crystal	space group	functional	volume of the unit cell (16 atoms) [Å³]
Y2AuIn	#225	r2SCAN+rVV10	394.4